formula  space group  theory  remark  result
Zn4InAlO7  P63/mmc  SevenNet-l3i5 (machine-learned potential)  -  cell volume V 312.6 Å³; number of atoms in the cell 26
tetragonal Ba2AgWO6  I4/m  r²SCAN+U  -  cell volume V 291.6 Å³; number of formula units Z 2; volume per atom 14.58 Å³
rock-salt RbI  Fm-3m  DFT (PBEsol)  -  cell volume V (8 atoms) 389.2 Å³; volume per atom 48.65 Å³
monoclinic Hg2P3  C2/m  SevenNet-0 (machine-learned potential)  doubtful: it relaxed to a cell whose proportions differ from the given one's by over 8%  cell volume V (20 atoms) 513.3 Å³; volume per atom 25.66 Å³
HfTaSi  Fmmm  DFT (PBE)  -  cell volume V 415.5 Å³; number of formula units Z 8; volume per atom 17.31 Å³
orthorhombic Ti3Ga5  Pmmm  DFT (PBEsol)  -  cell volume V (Z = 1) 122.2 Å³
tetragonal Ag3TlGa2Te6  I-4  PET-OMAD-S (machine-learned potential)  -  cell volume V 1507 Å³; number of atoms in the cell 48
monoclinic Ga4AlAsSb4  Cm  PET-OMat-S+D3(BJ) (machine-learned potential)  -  cell volume V 551.9 Å³; number of formula units Z 2
Gd2In  P63/mmc  HSE06 hybrid DFT  -  cell volume V (Z = 2) 175.5 Å³
La2NiSb4  P-4m2  r2SCAN meta-GGA  -  cell volume V (7 atoms) 194.0 Å³
rhombohedral AuRhSe2  R-3m  HSE06 hybrid DFT  -  cell volume V (hexagonal axes, Z = 3) 262.8 Å³; volume per atom 21.90 Å³
orthorhombic Ag3OF2  Pnma  r2SCAN meta-GGA  -  cell volume V (24 atoms) 328.8 Å³
cubic NiHg  Pm-3m  DFT (PBE)  -  cell volume V 31.59 Å³; number of atoms in the cell 2
CaLa2Bi2  Pnma  r2SCAN meta-GGA  -  cell volume V (Z = 4) 730.0 Å³
trigonal Cu6InP3  P3m1  r²SCAN+rVV10  -  cell volume V 1214 Å³; number of formula units Z 8; volume per atom 15.18 Å³
orthorhombic La5PAs4  Immm  PET-OMat-S (machine-learned potential)  -  cell volume V 586.1 Å³; number of formula units Z 2